Computed values

Rb3Cu2Cl7 (space group Ccce, orthorhombic) was studied in r²SCAN+rVV10 shifted to the HSE06 gap, where its calculated E_onset − Eg equals 0.06 eV, its direct optical absorption onset E_onset at 10 μm⁻¹ equals 2.75 eV, its direct absorption coefficient at 589 nm equals 0.00 per μm and its ideal PCE at 0.5 μm absorber thickness (direct transitions only) equals 12.7 %.

HgB2F6 (space group C2/c, monoclinic) was studied in hybrid DFT (HSE06), where its calculated E_gap equals 3.7 eV.

Within DFT (PBEsol), Hg3HfSe2Br6 (space group P2_1/c, monoclinic) (sheared by +1.12% between the [100] and [010] axes) (remark: doubtful) is found to have a me* of 0.40 mₑ.

Within DFT (r2SCAN), Ni2B (space group Pnma, orthorhombic) is found to have a ρ × λ (worst axis) of 12.9 ×10⁻¹⁶ Ω m².

Within DFT (r2SCAN), ScMg2Co (space group P4mm, tetragonal) is found to have an unscreened free-electron (Drude) plasma energy of 4.24 eV, a lowest unscreened intraband plasma energy over electric-field directions of 3.91 eV, a lowest-energy plasmon of 12.54 eV, a quasi-static Q_LSPR (−ε1/ε2) at 633 nm of 0.05, an opaque-surface solar absorptance α_sol of 39 % and a visible transmittance T_vis at a film thickness of 10 nm of 26 %.

Within DFT (r2SCAN), Li2RhGe2 (space group R-3m, rhombohedral) is found to have a width of the hyperbolic region of 0.00 eV and a mean imaginary part of the interband dielectric function from 800 to 2500 nm of 12.

Within DFT (r2SCAN), Pt3Cd2Ga (space group R-3m, rhombohedral) is found to have a cell volume per atom of 17 Å3/atom.

Within r²SCAN+D3(BJ), HfZrTiTeS5 (space group P1, triclinic) is found to have a lattice constant a of 6.276 Å, a unit-cell parameter b of 6.279 Å, a c of 7.094 Å, a mass density of 4.796 g cm⁻³ and a mean NN distance of 2.502 Å.

Within r²SCAN+U, Rb3Co2PaO6 (space group C2/m, monoclinic) is found to have a hole effective density of states (Nv) at 300 K of 1.6e+20 per cm³, a ΔE to next VB (same spin) of 0.00 eV and a ΔE to VB top of opposite spin of 0.20 eV.

Ti6ZnSe2 (space group P-62m, hexagonal) was studied in DFT (r2SCAN), where its Re εr at 633 nm wavelength equals -4.9 and its imaginary permittivity ε″ at 633 nm equals 22.

Within DFT (PBEsol), Ca2Sn2SiP (space group P4mm, tetragonal) is found to have a minimum optical phonon frequency ω_min at the Γ point (imaginary modes negative) of 52.64 1/cm.

Zr3GeO (space group Cmcm, orthorhombic) was studied in DFT (r2SCAN), where its G-modulus equals 82 GPa and its modulus of elasticity in tension equals 211 GPa.

The (221) surface of A15 Mo3Ga (space group Pm-3n, cubic) was studied in DFT (r2SCAN), where its surface energy γ equals 3.0 J m⁻².

Within hybrid DFT (HSE06), migration of the manganese interstitial in zinc-blende GaAs (q=+2, unpaired electrons: 5) is found to have an energy barrier for migration in three dimensions of 0.77 eV.

TaNbNi (space group Fmmm) was studied in DFT (r2SCAN), where its calculated E_gap equals 0.0 eV.

Within DFT (r2SCAN), YRh5 (space group P6/mmm) is found to have a nearest-neighbour Rh–Rh distance of 2.59 Å and an Y–Rh nearest-neighbor distance of 2.99 Å.